Simulation summary

[r²SCAN] C5 Mo1 Zr4 (#166): cell volume V (hexagonal axes, Z = 3) = 373.5 Å³, volume per atom = 12.45 Å³
[TPSS] Al4 Ru5 W1 (#123): cell volume V (10 atoms) = 136.5 Å³
[r²SCAN] Cu1 Ni1 Sn4 (#123): cell volume V = 126.6 Å³, number of formula units Z = 1
[r2SCAN+rVV10] Hf3 P4 Sc1 (#221): cell volume V (Z = 1) = 142.7 Å³
[GGA-PBEsol] Na1 S2 Sn1 (#166): cell volume V (hexagonal axes, Z = 3) = 260.2 Å³
[PET-OMAD-S+D3(BJ) (machine-learned potential)] Ga2 Mg1 N8 P2 Zn3 (#1): cell volume V = 167.9 Å³, number of formula units Z = 1
[WC] F6 Hf1 Nb1 (#225): cell volume V = 563.1 Å³, number of atoms in the cell = 32
[r²SCAN] Hf1 S2 Sb2 Sr1 (#99): cell volume V (6 atoms) = 146.0 Å³
[GGA-PBE] In1 N2 Sc1 (#166): cell volume V (hexagonal axes) = 293.9 Å³, number of formula units Z = 6
[HSE] CsNiCl3-type CsCdBr₃: cell volume V = 365.1 Å³, number of formula units Z = 2
[TPSS] simple cubic Bi (#221): cell volume V = 34.45 Å³, number of atoms in the cell = 1, volume per atom = 34.45 Å³
[GGA-PBEsol] Ge3 Se3 Sn1 Te1 (#38): cell volume V = 384.7 Å³, number of formula units Z = 2, volume per atom = 24.05 Å³
[r²SCAN] CuS (C2/m): cell volume V = 124.6 Å³, number of formula units Z = 4, volume per atom = 15.57 Å³
[r²SCAN] Zn3PdCu4 (Im-3m): cell volume V = 203.1 Å³, number of formula units Z = 2
[r2SCAN+rVV10] HgGaSbTe (R3m): cell volume V (hexagonal axes) = 376.9 Å³, number of atoms in the cell = 12
[r²SCAN] Ca1 Mg1 Pb1 (#216): cell volume V (Z = 4) = 372.0 Å³, volume per atom = 31.00 Å³